DFT-r2SCAN run on C2 Ti1 V1 in P63/mmc finished: cell volume (8 atoms) = 76.00 Å³
SevenNet-0 (machine-learned potential) run on Hg1 La1 Si1 Zn2 in Fmm2 (remark: doubtful: it relaxed to a cell whose proportions differ from the given one's by over 8%) finished: cell volume V = 421.5 Å³, number of formula units Z = 4, volume per atom = 21.08 Å³
PET-OMAD-S (machine-learned potential) run on Ga1 In2 Sb3 in Imm2 finished: cell volume V = 389.5 Å³, number of formula units Z = 2, volume per atom = 32.46 Å³
PET-OMAD-S (machine-learned potential) run on N4 V1 W3 in P-6m2 finished: conventional cell volume = 77.61 Å³, number of formula units Z = 1